Simulation summary

At the HSE06 with spin–orbit coupling level, L12 Al3Sc [Pm-3m] shows a Seebeck coefficient S of the undoped material at room temperature of 1 uV/K, a Seebeck coefficient S of the undoped material at 600 K of 2 uV/K and a Seebeck coefficient S of the undoped material at 900 K of 2 uV/K.
At the HSE06 with spin–orbit coupling level, Ag2HgGeTe3S [Cm] shows a Seebeck coefficient S of the undoped material at room temperature of -357 uV/K, a Seebeck coefficient S of the undoped material at 600 K of -269 uV/K and a Seebeck coefficient S of the undoped material at 900 K of -219 uV/K.
At the r2SCAN with spin–orbit coupling level, Mo2WS6 [P3m1] (remark: The undoped crystal's own electrons and holes change the coefficient by 10 μV/K or more up to 10¹⁸ per cm³ at 900 K, and the second set's often at heavier doping and lower temperature too. Those values hang on the gap, and on giving electrons and holes the same relaxation time. r2SCAN usually makes a gap too narrow. HSE06 gives these bands a gap of 1.45 eV) shows a Seebeck coefficient S of the undoped material at 600 K of -145 uV/K and a Seebeck coefficient S of the undoped material at 900 K of -70 uV/K.
At the r2SCAN with spin–orbit coupling level, Ge3Te2Se [P-3m1] (remark: The undoped crystal's own electrons and holes change the coefficient by 10 μV/K or more up to 10¹⁸ per cm³ at 300 K, up to 10¹⁹ at 600 K and up to 10²⁰ at 900 K, and the second set's often at heavier doping and lower temperature too. Those values hang on the gap, and on giving electrons and holes the same relaxation time. r2SCAN usually makes a gap too narrow. HSE06 gives these bands a gap of 0.29 eV) shows a thermopower S (undoped, a direction, 300 K) of 103 uV/K, a thermopower S (undoped, a direction, 600 K) of 54 uV/K, a thermopower S (undoped, a direction, 900 K) of 39 uV/K, a c-axis Seebeck coefficient αc (undoped, T = 300 K) of 161 uV/K, a c-axis Seebeck coefficient αc (undoped, T = 600 K) of 88 uV/K and a c-axis Seebeck coefficient αc (undoped, T = 900 K) of 60 uV/K.
According to r2SCAN with spin–orbit coupling, Ca5P8 [C2/m] has a S (undoped, highest-σ direction, 900 K) of -412 uV/K, an undoped Seebeck coefficient along the second-best conducting direction at 900 K of -250 uV/K and a thermoelectric power of the undoped crystal along its least conducting principal axis at 900 K of -254 uV/K.
According to HSE06 with spin–orbit coupling, SrSi7P10 [P1] has a Seebeck coefficient S of the undoped material at 900 K of -576 uV/K.
At the HSE06 with spin–orbit coupling level, GaGeS [R-3m] shows a Seebeck coefficient S of the undoped material at 600 K of -134 uV/K and a Seebeck coefficient S of the undoped material at 900 K of -103 uV/K.
According to HSE06 with spin–orbit coupling, IrGa2 [Cmcm] has a Seebeck coefficient S of the undoped material at room temperature of 1 uV/K, a Seebeck coefficient S of the undoped material at 600 K of 3 uV/K and a Seebeck coefficient S of the undoped material at 900 K of 5 uV/K.
According to HSE06 with spin–orbit coupling, TcP3 [Pnma] has a Seebeck coefficient S of the undoped material at 600 K of -118 uV/K and a Seebeck coefficient S of the undoped material at 900 K of -76 uV/K.
According to r2SCAN with spin–orbit coupling, alpha-As2Te3 [C2/m] (remark: The undoped crystal's own electrons and holes change the coefficient by 10 μV/K or more up to 10¹⁹ per cm³ at 600 K and up to 10²⁰ at 900 K, and the second set's often at heavier doping and lower temperature too. Those values, of which some even have their sign reversed, hang on the gap, and on giving electrons and holes the same relaxation time. r2SCAN usually makes a gap too narrow. HSE06 gives these bands a gap of 0.58 eV) has a S (undoped, highest-σ direction, 300 K) of -244 uV/K, a S (undoped, highest-σ direction, 600 K) of -155 uV/K, a S (undoped, highest-σ direction, 900 K) of -130 uV/K, an undoped Seebeck coefficient along the second-best conducting direction at room temperature of 258 uV/K, an undoped Seebeck coefficient along the second-best conducting direction at 600 K of 35 uV/K and an undoped Seebeck coefficient along the second-best conducting direction at 900 K of -92 uV/K.
At the r2SCAN with spin–orbit coupling level, ReThB4 [Cmmm] (remark: The undoped crystal's own electrons and holes change the coefficient by 10 μV/K or more up to 10²¹ per cm³ at 300 K, up to 10²¹ at 600 K and up to 10²¹ at 900 K, and the second set's often at heavier doping and lower temperature too. Those values, of which some even have their sign reversed, hang on the overlap, and on giving electrons and holes the same relaxation time. r2SCAN can close a real gap. HSE06 gives these bands no gap) shows a thermopower S (undoped, a direction, 300 K) of -10 uV/K, a thermopower S (undoped, a direction, 600 K) of -17 uV/K, a thermopower S (undoped, a direction, 900 K) of -21 uV/K, an intrinsic Seebeck coefficient along the b axis at room temperature of 2 uV/K, an intrinsic Seebeck coefficient along the b axis at 600 K of 5 uV/K and an intrinsic Seebeck coefficient along the b axis at 900 K of 5 uV/K.
According to r2SCAN with spin–orbit coupling, Pd3Ca2O8 [R-3m] (remark: The undoped crystal's own electrons and holes change the coefficient by 10 μV/K or more up to 10¹⁹ per cm³ at 900 K, and the second set's often at heavier doping and lower temperature too. Those values, of which some even have their sign reversed, hang on the gap, and on giving electrons and holes the same relaxation time. r2SCAN usually makes a gap too narrow. HSE06 gives these bands a gap of 2.78 eV; The holes are so heavy that they may hop rather than move in bands, which the calculation assumes) has a thermopower S (undoped, a direction, 600 K) of -744 uV/K, a thermopower S (undoped, a direction, 900 K) of -493 uV/K, a c-axis Seebeck coefficient αc (undoped, T = 600 K) of -653 uV/K and a c-axis Seebeck coefficient αc (undoped, T = 900 K) of -501 uV/K.
At the r2SCAN with spin–orbit coupling level, Bi3SbSe6 [P21/m] (remark: The undoped crystal's own electrons and holes change the coefficient by 10 μV/K or more up to 10¹⁸ per cm³ at 600 K and up to 10¹⁹ at 900 K, and the second set's often at heavier doping and lower temperature too. Those values, of which some even have their sign reversed, hang on the gap, and on giving electrons and holes the same relaxation time. r2SCAN usually makes a gap too narrow. HSE06 gives these bands a gap of 0.86 eV) shows a Seebeck coefficient S of the undoped material at 600 K of -346 uV/K and a Seebeck coefficient S of the undoped material at 900 K of -238 uV/K.
At the HSE06 with spin–orbit coupling level, SnBe2GeP4 [I-4] shows a Seebeck coefficient S of the undoped material at 900 K of 104 uV/K.
At the r2SCAN with spin–orbit coupling level, Cu2P7 [C2/m] (remark: The undoped crystal's own electrons and holes change the coefficient by 10 μV/K or more up to 10¹⁸ per cm³ at 900 K, and the second set's often at heavier doping and lower temperature too. Those values hang on the gap, and on giving electrons and holes the same relaxation time. r2SCAN usually makes a gap too narrow) shows a Seebeck coefficient S of the undoped material at 600 K of 96 uV/K.
According to HSE06 with spin–orbit coupling, Au3La3Sb4 [I-43d] has a Seebeck coefficient S of the undoped material at 600 K of -378 uV/K and a Seebeck coefficient S of the undoped material at 900 K of -298 uV/K.
According to r2SCAN with spin–orbit coupling, HgAgSBr [Pmma] has a Seebeck coefficient S of the undoped material at 900 K of -734 uV/K.
At the r2SCAN with spin–orbit coupling level, Cd3HgTe4 [P-4m2] (remark: The undoped crystal's own electrons and holes change the coefficient by 10 μV/K or more up to 10¹⁸ per cm³ at 600 K and up to 10¹⁹ at 900 K, and the second set's often at heavier doping and lower temperature too. Those values, of which some even have their sign reversed, hang on the gap, and on giving electrons and holes the same relaxation time. r2SCAN usually makes a gap too narrow. HSE06 gives these bands a gap of 0.84 eV) shows a thermopower S (undoped, a direction, 300 K) of -633 uV/K, a thermopower S (undoped, a direction, 600 K) of -308 uV/K, a thermopower S (undoped, a direction, 900 K) of -201 uV/K, a c-axis Seebeck coefficient αc (undoped, T = 300 K) of -635 uV/K, a c-axis Seebeck coefficient αc (undoped, T = 600 K) of -316 uV/K and a c-axis Seebeck coefficient αc (undoped, T = 900 K) of -220 uV/K.
According to r2SCAN with spin–orbit coupling, Ag5PTe2S4 [Amm2] (remark: The undoped crystal's own electrons and holes change the coefficient by 10 μV/K or more up to 10²⁰ per cm³ at 300 K, up to 10²¹ at 600 K and up to 10²¹ at 900 K, and the second set's often at heavier doping and lower temperature too. Those values, of which some even have their sign reversed, hang on the overlap, and on giving electrons and holes the same relaxation time. r2SCAN can close a real gap. HSE06 gives these bands a gap of 0.16 eV) has a thermopower S (undoped, a direction, 300 K) of 157 uV/K, a thermopower S (undoped, a direction, 600 K) of 262 uV/K, a thermopower S (undoped, a direction, 900 K) of 275 uV/K, an intrinsic Seebeck coefficient along the b axis at room temperature of -28 uV/K, an intrinsic Seebeck coefficient along the b axis at 600 K of -17 uV/K and an intrinsic Seebeck coefficient along the b axis at 900 K of -8 uV/K.
At the r2SCAN with spin–orbit coupling level, In3YS6 [P21/m] shows a Seebeck coefficient S of the undoped material at 900 K of -559 uV/K.
At the r2SCAN with spin–orbit coupling level, HgAg2SiSe3S [Cm] (remark: The undoped crystal's own electrons and holes change the coefficient by 10 μV/K or more up to 10¹⁸ per cm³ at 600 K and up to 10¹⁹ at 900 K, and the second set's often at heavier doping and lower temperature too. Those values, of which some even have their sign reversed, hang on the gap, and on giving electrons and holes the same relaxation time. r2SCAN usually makes a gap too narrow. HSE06 gives these bands a gap of 1.21 eV) shows a Seebeck coefficient S of the undoped material at 600 K of -360 uV/K and a Seebeck coefficient S of the undoped material at 900 K of -261 uV/K.
At the HSE06 with spin–orbit coupling level, La2Ag2O2TeSe [P4mm] shows a c-axis Seebeck coefficient αc (undoped, T = 900 K) of -955 uV/K.
According to r2SCAN with spin–orbit coupling, La3Ge3Cl2 [C2/m] (remark: The undoped crystal's own electrons and holes change the coefficient by 10 μV/K or more up to 10²¹ per cm³ at 300 K, up to 10²¹ at 600 K and up to 10²¹ at 900 K, and the second set's often at heavier doping and lower temperature too. Those values, of which some even have their sign reversed, hang on the overlap, and on giving electrons and holes the same relaxation time. r2SCAN can close a real gap. HSE06 gives these bands no gap) has a thermoelectric power of the undoped crystal along its least conducting principal axis at room temperature of 2 uV/K, a thermoelectric power of the undoped crystal along its least conducting principal axis at 600 K of 1 uV/K and a thermoelectric power of the undoped crystal along its least conducting principal axis at 900 K of -1 uV/K.
At the r2SCAN with spin–orbit coupling level, PdO2 [Pnnm] (remark: The undoped crystal's own electrons and holes change the coefficient by 10 μV/K or more up to 10²⁰ per cm³ at 600 K and up to 10²¹ at 900 K, and the second set's often at heavier doping and lower temperature too. Those values, of which some even have their sign reversed, hang on the gap, and on giving electrons and holes the same relaxation time. r2SCAN usually makes a gap too narrow. HSE06 gives these bands a gap of 1.41 eV) shows a thermopower S (undoped, a direction, 300 K) of -34 uV/K, a thermopower S (undoped, a direction, 600 K) of -109 uV/K, a thermopower S (undoped, a direction, 900 K) of -129 uV/K, an intrinsic Seebeck coefficient along the b axis at room temperature of 267 uV/K, an intrinsic Seebeck coefficient along the b axis at 600 K of 41 uV/K and an intrinsic Seebeck coefficient along the b axis at 900 K of -17 uV/K.